{"formula": "BaBi2W4O16", "sg": "#15", "xc": "r2SCAN+rVV10", "shear modulus [GPa]": 29, "Young's modulus [GPa]": 73}
{"formula": "Ba2NbMoO6", "sg": "#225", "xc": "DFT-PBEsol", "remark": "not the ground state", "volume [Å³/atom]": 13.2}